{"compound": "Mg4H7F", "space_group": "Amm2", "method": "PBEsol", "volume of the conventional unit cell (24 atoms) [Å³]": 244.1}
{"compound": "Ti4CuC2Sb", "space_group": "P-6m2", "method": "vdW-DF2", "volume of the conventional unit cell (8 atoms) [Å³]": 119.9}
{"compound": "UP2O8Cl", "space_group": "C2/m", "method": "r2SCAN", "volume of the conventional unit cell [Å³]": 410.2, "number of atoms in the cell": 24}
{"compound": "Ga3AlP2AsSb", "space_group": "Pmm2", "method": "HISS", "volume of the conventional unit cell [Å³]": 180.5, "number of formula units Z": 1, "volume per atom [Å³]": 22.57}
{"compound": "VZr2CN", "space_group": "C2", "method": "r2SCAN", "volume of the conventional unit cell (Z = 4) [Å³]": 264.4}
{"compound": "Mn3KO6", "space_group": "P2_1/m", "method": "r2SCAN", "volume of the conventional unit cell [Å³]": 279.2, "number of atoms in the cell": 20}
{"compound": "Cu4Ru2Si", "space_group": "R-3m", "method": "r2SCAN", "volume of the conventional unit cell (hexagonal axes) [Å³]": 263.1, "number of formula units Z": 3}
{"compound": "α-Ga2O3", "space_group": "R-3c", "method": "SevenNet-0+D3(BJ) (machine-learned potential)", "volume of the conventional unit cell (hexagonal axes) [Å³]": 296.6, "number of atoms in the cell": 30}
{"compound": "Pb2Si2CGe3", "space_group": "Pmm2", "method": "PBEsol", "volume of the conventional unit cell (Z = 1) [Å³]": 182.0}
{"compound": "VMo2TaS8", "space_group": "P3m1", "method": "rev-vdW-DF2", "volume of the conventional unit cell (Z = 1) [Å³]": 216.9}
{"compound": "ZrBr2", "space_group": "P6_3/mmc", "method": "rev-vdW-DF2", "volume of the conventional unit cell (6 atoms) [Å³]": 148.6, "volume per atom [Å³]": 24.77}
{"compound": "Ni5GeGa", "space_group": "P4/mmm", "method": "PBEsol", "volume of the conventional unit cell [Å³]": 83.36, "number of atoms in the cell": 7}
{"compound": "C9H14O6", "space_group": "P2_1", "method": "r2SCAN+rVV10", "volume of the conventional unit cell [Å³]": 448.3, "number of formula units Z": 2, "volume per atom [Å³]": 7.730}
{"compound": "A15 V3Ga", "space_group": "Pm-3n", "method": "r2SCANh", "volume of the conventional unit cell (Z = 2) [Å³]": 115.0}
{"compound": "ZnNdSbO", "space_group": "P4/nmm", "method": "r2SCAN", "volume of the conventional unit cell [Å³]": 166.2, "number of formula units Z": 2, "volume per atom [Å³]": 20.78}
{"compound": "BiSn2Cd2As3", "space_group": "C2", "method": "HSE06", "volume of the conventional unit cell [Å³]": 488.1, "number of formula units Z": 2}
{"compound": "MgIn2Te4", "space_group": "R-3m", "method": "r2SCAN+rVV10", "volume of the conventional unit cell (hexagonal axes, 21 atoms) [Å³]": 629.6, "volume per atom [Å³]": 29.98}
{"compound": "Mo5Co4Nb", "space_group": "P4/mmm", "method": "r2SCAN", "volume of the conventional unit cell [Å³]": 141.5, "number of formula units Z": 1, "volume per atom [Å³]": 14.15}
{"compound": "NiB", "space_group": "P63/mmc", "method": "PET-OMat-S (machine-learned potential)", "volume of the conventional unit cell [Å³]": 34.10, "number of atoms in the cell": 4}
{"compound": "Cu2P8Se3I2", "space_group": "Pbcm", "method": "r2SCAN+rVV10", "volume of the conventional unit cell (60 atoms) [Å³]": 1553}
{"compound": "GaIn2YN4", "space_group": "P-42m", "method": "PBEsol", "volume of the conventional unit cell (8 atoms) [Å³]": 119.2}
{"compound": "CrS", "space_group": "P6_3/mmc", "method": "r2SCAN", "volume of the conventional unit cell (Z = 2) [Å³]": 63.88}
{"compound": "CrRuO5", "space_group": "P4/n", "method": "HSE06+D3", "volume of the conventional unit cell [Å³]": 156.5, "number of formula units Z": 2}
{"compound": "Cd3PdCa4", "space_group": "P4/mmm", "method": "r2SCAN", "volume of the conventional unit cell (Z = 1) [Å³]": 208.6, "volume per atom [Å³]": 26.07}